NaLiSc2S4 [P4/mmm]; DFT (PBE); unit cell volume 147.2 Å³; number of atoms in the cell 8; volume per atom 18.40 Å³
LiPdF4 [P21/c]; r2SCAN meta-GGA; cell volume V (12 atoms) 139.1 Å³; volume per atom 11.59 Å³
BiInN2 [R-3m]; PET-OMat-S (machine-learned potential); volume of the conventional unit cell (hexagonal axes) 180.0 Å³; number of atoms in the cell 12; volume per atom 15.00 Å³
HfNi2Si2 [I4/mmm]; DFT (PBE); unit cell volume (10 atoms) 136.7 Å³; volume per atom 13.67 Å³
PdAuZn10 [C2/m]; HSE06 hybrid DFT; unit cell volume (Z = 2) 353.8 Å³; volume per atom 14.74 Å³
Lu6WO12 [R-3]; HSE06 hybrid DFT; volume of the unit cell (hexagonal axes) 733.6 Å³; number of atoms in the cell 57
PbGe9 [Cm]; HSE12s; unit cell volume (20 atoms) 488.1 Å³
silicon carbide (SiC) [P63/mmc]; r²SCAN+rVV10; unit cell volume 59.40 Å³; number of atoms in the cell 4
cesium germanium trichloride (CsGeCl3) [R3m]; DFT (PBEsol); cell volume V (hexagonal axes) 434.2 Å³; number of atoms in the cell 15; volume per atom 28.95 Å³
SbGa3NAs3 [Pm]; r2SCAN meta-GGA; volume of the conventional unit cell (8 atoms) 168.2 Å³
α-germanium monosulfide; PBE+D3 (remark: D3 may have made this false); unit-cell volume (Z = 4) 170.9 Å³
Ti5RhPt4 [P4/mmm]; r2SCAN meta-GGA; volume of the conventional unit cell 152.5 Å³; number of atoms in the cell 10; volume per atom 15.25 Å³